Simulation summary

[r2SCAN+U] Na5MnZr2F15 (Cmcm): T_MFA = 28 K, Weiss constant θ = -28 K, magnon band width = 2.9 meV, spin-wave velocity along the fastest direction = 1.6 km/s
[r2SCAN+rVV10] K2MgCl4 (I4/mmm) (remark: without LO-TO splitting): highest Γ-point phonon frequency = 326 cm^-1
[r2SCAN+D3(BJ)] HgCl₂ (Cmc2₁) (remark: doubtful): average distance from each atom to its closest neighbor = 2.356 Å, a-axis length = 4.604 Å, mean radius of the first coordination shell around the chlorine site = 2.356 Å
[r2SCAN+rVV10] film of TiW (100) (Fd3̄m) [bcc (100)] on MgO (100) (Fm3̄m): shortest interatomic distance across the interface = 2.10 Å, interface dipole Δ = 2.36 eV